DFT results

We ran hybrid DFT (HSE06) on B3Ca5FO9 in Cm, monoclinic and found that its high-frequency dielectric constant is 2.67, its refractive index (RI) is 1.63, its optical anisotropy Δn is 0.051, its R (below E_g) is 0.058 and its electronic contribution to the polarizability is 19.3 Å³ per formula unit. Experimentally, it has a size of the birefringence of 0.053 (single crystal, at 589 nm).
We ran DFT (r2SCAN) on Ca2MgO6Te in C2/m, monoclinic and found that its high-frequency dielectric constant is 3.44, its ionic contribution to the dielectric constant is 12.4, its refractive index (RI) is 1.85, its optical anisotropy Δn is 0.021, its R (below E_g) is 0.090 and its electronic contribution to the polarizability is 12.5 Å³ per formula unit.
We ran hybrid DFT (HSE06) on cesium trichlorochromate(II) in C2/c, monoclinic and found that its high-frequency dielectric constant is 2.96, its refractive index (RI) is 1.72, its optical anisotropy Δn is 0.075, its R (below E_g) is 0.070 and its electronic contribution to the polarizability is 12.9 Å³ per formula unit.
When AlHSiSr in P3m1, trigonal is calculated with hybrid DFT (HSE06), the high-frequency dielectric constant is 10.9, the refractive index (RI) is 3.30, the optical anisotropy Δn is 0.351, the R (below E_g) is 0.286 and the electronic contribution to the polarizability is 14.0 Å³ per formula unit.
When GeS3Sn in P21/c, monoclinic is calculated with r2SCAN and r2SCAN+rVV10, the high-frequency dielectric constant is 7.18, the ionic contribution to the dielectric constant is 20.1, the refractive index (RI) is 2.68, the optical anisotropy Δn is 0.228, the R (below E_g) is 0.208 and the electronic contribution to the polarizability is 19.7 Å³ per formula unit.
We ran hybrid DFT (HSE06) on sodium indate in R-3m, rhombohedral and found that its high-frequency dielectric constant is 3.43, its refractive index (RI) is 1.85, its optical anisotropy Δn is 0.206, its R (below E_g) is 0.089 and its electronic contribution to the polarizability is 5.28 Å³ per formula unit.
We ran hybrid DFT (HSE06) on As2Be2Mg in P-3m1, trigonal and found that its high-frequency dielectric constant is 9.47, its refractive index (RI) is 3.08, its optical anisotropy Δn is 0.031, its R (below E_g) is 0.260 and its electronic contribution to the polarizability is 14.0 Å³ per formula unit.
We ran hybrid DFT (HSE06) on H2O5V2 in C2/m, monoclinic and found that its high-frequency dielectric constant is 4.96, its refractive index (RI) is 2.23, its optical anisotropy Δn is 0.624, its R (below E_g) is 0.145 and its electronic contribution to the polarizability is 11.6 Å³ per formula unit.
When GaSSe in P1, triclinic is calculated with hybrid DFT (HSE06), the high-frequency dielectric constant is 6.47, the refractive index (RI) is 2.54, the optical anisotropy Δn is 0.549, the R (below E_g) is 0.190 and the electronic contribution to the polarizability is 10.8 Å³ per formula unit.
We ran hybrid DFT (HSE06) on AsNaNiO4 in R-3, rhombohedral and found that its high-frequency dielectric constant is 2.81, its refractive index (RI) is 1.68, its optical anisotropy Δn is 0.093, its R (below E_g) is 0.064 and its electronic contribution to the polarizability is 8.42 Å³ per formula unit.
When lithium hexatitanate in C2/m, monoclinic is calculated with hybrid DFT (HSE06), the high-frequency dielectric constant is 4.24, the refractive index (RI) is 2.06, the optical anisotropy Δn is 0.229, the R (below E_g) is 0.120 and the electronic contribution to the polarizability is 32.2 Å³ per formula unit.
We ran DFT (r2SCAN) on Ge6N11Y3 in P4bm, tetragonal (remark: has imaginary modes) and found that its high-frequency dielectric constant is 5.35, its refractive index (RI) is 2.31, its optical anisotropy Δn is 0.009, its R (below E_g) is 0.157, its electronic contribution to the polarizability is 38.0 Å³ per formula unit and its maximum polar-mode LO frequency ω_LO is 1046 cm-1.